| formula | symmetry | system | functional | highest long-lived on-site d-electron moment in the paramagnetic (PM) phase [μB] | maximum instantaneous local moment of a d shell [μB] | quasiparticle mass enhancement factor m*/mb |
|---|---|---|---|---|---|---|
| AgIrTi4 | No. 123 | at 8 GPa | PBEsol+DMFT | 0.067 | 1.673 | 1.128 |